DFT (r2SCAN) predicts that a monoclinic Hf1 Mg3 N6 Ti2(010) slab [C2/m] (13.8 Å thick film) has a VBM depth below vacuum of 4.5 eV. hybrid DFT (HSE06) gives a monoclinic Na₂O₂·8H₂O(001) slab [C2/c] (OH (out of O₂H₃) termination above O₂H₃, from the bulk band edges) a VBM depth below vacuum of 5.9 eV. hybrid DFT (HSE06) gives a monoclinic Mg1 Mn1 O6 Y2(110) slab [C2/m] (a half layer of Mg termination above O, from the bulk band edges) a VBM depth below vacuum of 5.5 eV. DFT (r2SCAN) predicts that the (010) surface of Sr2PtHfO6 [P21/c] (ending in 2 O over Sr2PtHfO2, from the bulk band edges) has a VBM depth below vacuum of 5.6 eV. hybrid DFT (HSE06) gives the (20-1) surface of Ca3Ga2Ge4O14 [C2] (ending in O over Ge, from the bulk band edges) a VBM depth below vacuum of 8.3 eV. hybrid DFT (HSE06) predicts that a tetragonal Ba3 S7 Ti2(101) slab [I4/mmm] (a half layer of S termination above TiS, S and Ba, from the bulk band edges) has a VBM depth below vacuum of 5.7 eV. DFT (r2SCAN) predicts that a rhombohedral Au1 F6 Ru1(112̄0) slab [R3̄] (F termination above F, from the bulk band edges) has a VBM depth below vacuum of 7.3 eV. hybrid DFT (HSE06) predicts that the (011) surface of Ba2MoO5 [P1] (ending in O (out of BaO) over O, MoO, Ba (out of BaO) and O, from the bulk band edges) has a VBM depth below vacuum of 5.9 eV. r²SCAN+rVV10 gives the (001) surface of SnSe5 [C2/m] (ending in Se over Sn, from the bulk band edges) a VBM depth below vacuum of 6.3 eV. hybrid DFT (HSE06) predicts that a (101̄0) slab of α-hexacelsian (barium aluminosilicate) (a half layer of BaO₂ termination above AlSiO, from the bulk band edges) has a VBM depth below vacuum of 8.7 eV. r²SCAN+U predicts that an orthorhombic gallium ferrite(100) slab (O (out of 3 O) termination above 2 O (out of 3 O) and Fe₂Ga₂O₃, from the bulk band edges) has a VBM depth below vacuum of 7.3 eV. hybrid DFT (HSE06) predicts that a monoclinic Ba2 Cd1 H6 O16 P4(100) slab [P2₁/c] (HO (out of HO₂) termination above H, a half layer of O, a half layer of O, P, O (out of HO₂) and H, from the bulk band edges) has a VBM depth below vacuum of 8.7 eV. hybrid DFT (HSE06) predicts that the (010) surface of GeSe2 [Ibam] (ending in Se over Ge, from the bulk band edges) has a VBM depth below vacuum of 6.3 eV. r²SCAN+U gives a perovskite TlCrO₃(010) slab (O termination above Cr, from the bulk band edges) a VBM depth below vacuum of 5.8 eV. HSE12 gives a sheet of TiSn2Pt2Se10 a VBM depth below vacuum of 6.3 eV. r²SCAN+rVV10 predicts that the (21-34) surface of SrCaSe2 [R-3m] (ending in SrCaSe2 over SrCaSe2, from the bulk band edges) has a VBM depth below vacuum of 4.8 eV. r²SCAN+U predicts that a monoclinic Mg2 Mn1 Nb2 O8(010) slab [C2/c] has a VBM depth below vacuum of 5.8 eV. hybrid DFT (HSE06) predicts that the (0001) surface of SnS2 [P63/mmc] (ending in S over Sn, from the bulk band edges) has a VBM depth below vacuum of 7.4 eV. As measured, SnS2 (P-3m1) has a surface ionisation energy of 6.44 eV (single crystal, 300 K, slight surface contamination, possible band bending, XPS). HSEsol gives a hexagonal Au1 Co1 S2(112̄0) slab [P6₃/mmc] (6.6 Å thick film) a VBM depth below vacuum of 6.0 eV. DFT (r2SCAN) gives the (10-10) surface of Ba3Si6O9N4 [P3] (ending in Si over N, from the bulk band edges) a VBM depth below vacuum of 5.9 eV. DFT (r2SCAN) predicts that the (010) surface of Mn2SnS4 [Cmmm] (ending in half a plane of SnS2 over Mn2S2, from the bulk band edges) has a VBM depth below vacuum of 5.6 eV. DFT (r2SCAN) gives a tetragonal O3 S1 Zn4(110) slab [I4̄2m] (Zn termination above 2 O, from the bulk band edges) a VBM depth below vacuum of 5.7 eV. hybrid DFT (HSE06) predicts that a monoclinic Ba1 Pd2 Se4(201) slab [P2₁/m] (Se (out of BaPdSe) termination above 3 Se, BaPd (out of BaPdSe) and 2 Pd, from the bulk band edges) has a VBM depth below vacuum of 5.3 eV. optPBE-vdW predicts that a tetragonal Ba3 In2 O4 S2(101) slab [I4/mmm] (4.2 Å thick film) has a VBM depth below vacuum of 5.1 eV.